DFT results

We ran MACE-MPA-0 (machine-learned potential) on SnGe in P63mc and found that its cell volume V is 114.6 Å³, its number of atoms in the cell is 4 and its volume per atom is 28.65 Å³.
We ran PBE on Ta2Ir7B in No. 12 and found that its cell volume V (Z = 4) is 570.4 Å³ and its volume per atom is 14.26 Å³.
When LiAlSiO4 in I-4 is calculated with r2SCAN+D4, the cell volume V (Z = 2) is 158.9 Å³ and the volume per atom is 11.35 Å³.
When TlTaS3 in No. 62 is calculated with PBEsol, the cell volume V (20 atoms) is 446.1 Å³.
When Ba2RuCdN in No. 123 is calculated with HSE06, the cell volume V is 130.0 Å³ and the number of atoms in the cell is 5.
We ran PBEsol on Rb2Cu2HfTe4 in C2/m and found that its cell volume V is 513.9 Å³ and its number of formula units Z is 2.
When NbSi3C4 in P-4m2 is calculated with PBEsol, the cell volume V is 90.13 Å³, the number of formula units Z is 1 and the volume per atom is 11.27 Å³.
We ran r2SCAN+rVV10 on WTe2 in No. 160 and found that its cell volume V (hexagonal axes) is 233.1 Å³ and its number of formula units Z is 3.
We ran PET-OMat-S (machine-learned potential) on HfNbRuN3 in No. 149 and found that its cell volume V is 132.3 Å³ and its number of atoms in the cell is 12.
When Y5Co2Pd in No. 140 is calculated with r²SCAN, the cell volume V (32 atoms) is 752.6 Å³.
When RbTe in No. 55 is calculated with PBEsol+D4+SOC, the cell volume V is 292.1 Å³ and the number of atoms in the cell is 8.
When KRbNaIrBr6 in No. 8 is calculated with PET-MAD-S 1.6 (machine-learned potential), the cell volume V (Z = 2) is 654.6 Å³.
We ran PET-OMat-S (machine-learned potential) on Ir7Ga in No. 225 and found that its cell volume V (Z = 4) is 464.6 Å³ and its volume per atom is 14.52 Å³.
We ran PET-OMAD-S (machine-learned potential) on In4BN2As3 in R3m and found that its cell volume V (hexagonal axes) is 594.2 Å³, its number of atoms in the cell is 30 and its volume per atom is 19.81 Å³.
We ran PBE+D3 on In2TeSe in R3m and found that its cell volume V (hexagonal axes) is 400.6 Å³ and its number of formula units Z is 3.
When Nb4Fe5Si3 in No. 166 is calculated with r²SCAN, the cell volume V (hexagonal axes) is 962.6 Å³ and the number of formula units Z is 6.